First-principles data

Q: What does r2SCAN give for GaHfSe (gallium hafnium selenide) (P4/nmm)?
A: The mean interband ε2 from 800 to 2500 nm is 9.3.

Task: estimate the r2SCAN result for Hf2V3Si4 (hafnium vanadium silicide) (P21/c).
Answer: permittivity at 633 nm (ε1) 2.5 and permittivity at 633 nm (ε2) 18

Q: What does r2SCAN give for the (100) surface of SrO2 (strontium oxide) (Pnma) (top layer SrO2, then SrO2)?
A: The surface energy is 0.7 J/m².

Q: What does r2SCAN give for intermetallic CaAuHg3 (I4mm)?
A: The volume is 25 Å³ per atom.

Task: estimate the HSE06 result for a P–vacancy defect pair (P_Si–Va_O) in ZrSiO4 (I41/amd).
Answer: net spin moment (charge +3) 0 μB, net spin moment (charge +1) 0 μB, net spin moment (charge 0) 1 μB and net spin moment (charge -3) 0 μB

Q: What does PBEsol give for intermetallic Mn3FeCo2Ni6 (Pmm2)?
A: The formation energy is 0.0 eV per atom.

Q: What does HSE03 give for intermetallic RhCuAl2 (P4/mmm)?
A: The density of states within about 0.2 eV of the Fermi level is 0.302 states/eV per atom, the mean Fermi velocity is 8.323 10⁵ m/s, the shear modulus (Hill average) is 62.38 GPa, the Young's modulus (Hill average) is 166.4 GPa, the Poisson's ratio (Hill average) is 0.334 and the longitudinal speed of sound in a polycrystal is 6.003 km/s.

Q: What does r2SCAN give for Nb2CoB2 (niobium cobalt boride) (Immm)?
A: The largest atomic moment is 0.80 μB, the magnetisation is 0.00 T, the size of the spin polarisation at Fermi level is 0.00 % and the lead of parallel spins over the best other order is -19 meV per magnetic atom.

Task: estimate the r²SCAN + spin-orbit coupling result for electron carriers in CaLaAl3O7 (calcium lanthanum aluminum oxide) (P21).
Answer: Seebeck coefficient at 300 K (doping 1e+18 per cm³) -414 μV/K, Seebeck coefficient at 300 K (doping 1e+19 per cm³) -223 μV/K, Seebeck coefficient at 300 K (doping 1e+20 per cm³) -74 μV/K and Seebeck coefficient at 300 K (doping 1e+21 per cm³) -2 μV/K

Task: estimate the r2SCAN result for the (116) surface of UIr2Si2 (I4/mmm).
Answer: surface energy 1.9 J/m²

Q: What does rVV10 give for Ba5In4Te4S7 (Imm2)?
A: The formation energy is -1.4 eV per atom.

Q: What does r2SCAN give for intermetallic Y3ZrIn4 (P4/mmm)?
A: The states at the Fermi level per eV per atom of its element (Y 4d) is 0.53, the states at the Fermi level per eV per atom of its element (Zr 4d) is 0.89, the states at the Fermi level per eV per atom of its element (In 5s) is 0.049 and the states at the Fermi level per eV per atom of its element (In 5p) is 0.18.

Task: estimate the r²SCAN+U result for NaTl2CuF8 (sodium thallium copper fluoride) (P-1).
Answer: volume 14 Å³ per atom

Q: What does r2SCAN give for Li2CdSiTeSe3 (Cm)?
A: The transverse speed of sound in a polycrystal is 1.929 km/s and the elastic Debye temperature is 218.4 K.

Q: What does r2SCAN give for KSrVO4 (potassium strontium vanadium oxide) (P212121) (at 600 K)?
A: The frequency below which heat is carried in 100 nm grains (50%) is 59 cm-1.

Task: estimate the r2SCAN result for intermetallic CaLa5Zn6 (Cmmm).
Answer: resistivity times mean free path along worst axis 19.7 ×10⁻¹⁶ Ω m² and spin polarisation of current -9 %

Q: What does r2SCAN give for the (20-21) surface of intermetallic CaCu3Al2 (P6/mmm)?
A: The surface energy is 1.3 J/m².

Q: What does r²SCAN+U give for TlSrCrF6 (thallium strontium chromium fluoride) (Imma)?
A: The sizes of spin moments (with spin-orbit coupling, Cr) is 2.39 μB and the net spin moment (with spin-orbit coupling) is 3.00 μB per formula unit.

Task: estimate the r²SCAN+rVV10 result for Te3Se (Pmmn).
Answer: plasma frequency 2.12 eV, rms Fermi velocity 4.67 ×10⁵ m/s, resistivity times mean free path 55.2 ×10⁻¹⁶ Ω m², lowest plasma frequency 1.65 eV, highest plasma frequency 2.49 eV and resistivity times mean free path along best axis 41.3 ×10⁻¹⁶ Ω m²

Q: What does HSE06 give for Ba4Ge3O10 (I4/mmm) (+0.75% uniaxial strain along [110])?
A: The lattice constant a is 3.948 Å, the lattice constant c is 28.61 Å, the density is 6.906 g/cm³, the mean distance to the nearest neighbour is 2.118 Å, the shortest distance from O to its first shell of neighbours is 1.860 Å and the longest distance from O to its first shell of neighbours is 1.974 Å.

Q: What does r²SCAN+rVV10 give for C6H4CuN4O2 (P21/c)?
A: The electrons per atom (filled shells, Cu 3d) is 9.3, the band centre from the valence band top (filled shells, Cu 3d) is -2.22 eV, the electrons per atom (filled shells, C 2p) is 2.6, the band centre from the valence band top (filled shells, C 2p) is -5.52 eV, the electrons per atom (filled shells, O 2p) is 4.7 and the band centre from the valence band top (filled shells, O 2p) is -3.72 eV.

Q: What does HSE06 give for the (100) surface of BaMg2AuSi (I4mm) (6.8 Å film)?
A: The theoretical band gap is 0.0 eV.

Q: What does r²SCAN+rVV10 give for Se52Ge48 glass (remark: a learned potential made the glass; this method failed its lab check; its conductivities tend to be low)?
A: The Allen-Feldman thermal conductivity (100 K) is 0.179 W/(m K), the Allen-Feldman thermal conductivity (150 K) is 0.193 W/(m K), the Allen-Feldman thermal conductivity (200 K) is 0.199 W/(m K), the Allen-Feldman thermal conductivity (250 K) is 0.201 W/(m K), the Allen-Feldman thermal conductivity (400 K) is 0.205 W/(m K) and the Allen-Feldman thermal conductivity (500 K) is 0.206 W/(m K).

Q: What does HSE06 give for C12H16O5 (P-1)?
A: The theoretical band gap is 5.3 eV.

Q: What does r²SCAN+rVV10 shifted to the HSE06 gap give for C12H12CdN10O2 (P21/c)?
A: The refractive index at long wavelengths is 1.83, the electronic permittivity is 3.35, the refractive index at 589 nm is 1.88, the birefringence at long wavelengths is 0.225, the birefringence at 589 nm is 0.251 and the Abbe number is 21.

Task: estimate the the study of doping limits (r²SCAN, against HSE06's band edges) result for LaAl3O6 (lanthanum aluminum oxide) (C2/c).
Answer: n-type doping limit below the conduction-band bottom 0.27 eV

Task: estimate the optB88-vdW result for intermetallic Zr3HfTi2Pd6 (Cmmm).
Answer: formation energy -0.6 eV per atom

Q: What does r²SCAN + spin-orbit coupling give for InCr2S4 (indium chromium sulfide) (Fd-3m)?
A: The spin magnetisation is 0.56 T.

Q: What does r2SCAN give for intermetallic HfFe4Ir (F-43m)?
A: The formation energy is -0.3 eV per atom.

Task: estimate the r2SCAN result for intermetallic Zr2CuZn16 (R3m).
Answer: interband ε2 (3 eV) 25 and interband ε2 (5 eV) 7.3

Task: estimate the r²SCAN + spin-orbit coupling result for electrons in BaCdAsF (P4/nmm).
Answer: highest power factor over relaxation time (300 K) 3.6 ×10¹⁰ W/(m K² s), highest power factor over relaxation time (600 K) 9.5 ×10¹⁰ W/(m K² s) and highest power factor over relaxation time (900 K) 21 ×10¹⁰ W/(m K² s)

Task: estimate the r2SCAN result for S-site Se (Se_S) in Zn4O3S (I-42m) (1 in 4).
Answer: lattice constant a 4.811 Å, lattice constant c 9.404 Å, mean distance from the doped site to its 4 nearest neighbours 2.357 Å and change in volume per atom 0.988 %